First-principles data

hexagonal SrPd$_3$Au$_2$ (P6/mmm) by GGA-PBEsol => volume of the unit cell (6 atoms) 114.6 Å³
tetragonal USnO$_4$ (I4$_1$/amd) by GGA-PBEsol => unit-cell volume 358.0 Å³, number of atoms in the cell 24
cubic Bi$_3$Al$_5$O$_{12}$ (Ia-3d) by HSE06 => unit-cell volume 1838 Å³, number of formula units Z 8
rhombohedral MgInAlO$_4$ (R3m) by GGA-PBEsol => volume of the unit cell (hexagonal axes, Z = 3) 234.7 Å³
monoclinic Pb(BF$_4$)$_2$ (C2/m) by HSE06 => cell volume (22 atoms) 270.4 Å³
δ-vanadium mononitride by PET-OMat-S (machine-learned potential) => conventional cell volume 70.21 Å³, number of formula units Z 4
MgFe2TaO6 (R3) by r²SCAN (remark: not the ground state) => unit cell volume (hexagonal axes, Z = 3) 321.1 Å³
orthorhombic WCrGe$_2$Si$_2$ (Amm2) by r2SCAN+SOC => unit-cell volume (Z = 2) 162.4 Å³
Zn2GeSiSb4 (I-4) by HSE06 => cell volume V 449.9 Å³, number of formula units Z 2
Al3AsSb2 (P3m1) by GGA-PBEsol => cell volume V 323.9 Å³, number of formula units Z 2
CaRe2O8 (P-3m1) by r²SCAN => cell volume (Z = 1) 205.3 Å³
hexagonal KSnAs (P6$_3$mc) by GGA-PBEsol => volume of the conventional unit cell 185.7 Å³, number of atoms in the cell 6, volume per atom 30.95 Å³